- Ca4Zn2Cd2AsP3 [Pm]: r2SCAN conventional cell volume (12 atoms) 277.9 Å³
- Ga5InN6 [C2/m]: PET-OMat-S (machine-learned potential) conventional cell volume (Z = 2) 251.2 Å³, volume per atom 10.47 Å³